intermetallic LaZn2Al6 in P4/mmm | DFT-r2SCAN | mean Bader basin volume V_Bader of La: 22.7 Å³ | mean Bader basin volume V_Bader of Zn: 21.5 Å³ | mean Bader basin volume V_Bader of Al: 16.3 Å³